Calculated properties

| formula | space group | case | functional | median heat-carrier MFP [nm] | median phonon group velocity (heat-carrying modes) [km/s] | median τ<sub>ph</sub> (heat carriers) [ps] |
|---|---|---|---|---|---|---|
| monoclinic ordered CaHf<sub>0.5</sub>Zr<sub>0.5</sub>O<sub>3</sub> | P2<sub>1</sub>/c, No. 14 | T = 300 K | r²SCAN | 38 | 3.4 | 8.0 |
| TiFeRuSn | F-43m | at 300 K | r²SCAN | 45 | 2.9 | 14 |